crystal; symmetry; functional; total m_s (with SOC) [μB per formula unit]
BrPa2Se4; Ima2, No. 46; r²SCAN+rVV10; 0.86
Ca3TaO6; C2/m; r2SCAN; 1.00
Ba6Bi2PTe; P2_1/c, No. 14; r²SCAN+rVV10; 0.96
Pu7O12; R-3; r²SCAN+U; 30.96
ZrTa4Ru5; P4/mmm; r2SCAN; 0.39
barium plutonium oxide (Ba3Pu4O12); Im-3, No. 204; r2SCAN; 0.11
lanthanum rhodium tin antimonide (La2Rh4SnSb3); P-4m2, No. 115; r2SCAN; 0.82
intermetallic Y5AlBi2; Pbam, No. 55; r²SCAN+rVV10; 2.49
intermetallic Ti5Ga2Sn2; P2_1/c, No. 14; r2SCAN; 1.82
intermetallic Y12Cu5Sn; Immm, No. 71; r2SCAN; 0.71
lithium calcium neptunium oxide (LiCaNp2O8); Cm, No. 8; r²SCAN+U; 0.93
NTe2O7; Pnma; r²SCAN+rVV10; 1.00
ytterbium iridium germanide (Yb3Ir4Ge13); Pm-3n, No. 223; r2SCAN; 0.18
La4BiAs2; Cmcm; r²SCAN+rVV10; 1.03
intermetallic TiW; Cmmm, No. 65; r2SCAN; 0.32
Cs2RbPa3S8; P1; r²SCAN+rVV10; 1.74